## hexagonal Cu$_6$GaGe (P$\bar{6}$m2)
SevenNet-0 (machine-learned potential) results
volume of the conventional unit cell: 101.5 Å³
number of atoms in the cell: 8

## β-La2WO6 (P212121)
r²SCAN results
unit-cell volume: 1000 Å³
number of atoms in the cell: 72

## trigonal ZrCo$_2$Sb$_2$ (P$\bar{3}$m1)
PET-OMAD-S (machine-learned potential) results
unit-cell volume (Z = 1): 89.44 Å³

## orthorhombic ZnGeSbP (I2$_1$2$_1$2$_1$)
mBEEF results
cell volume V (Z = 4): 384.4 Å³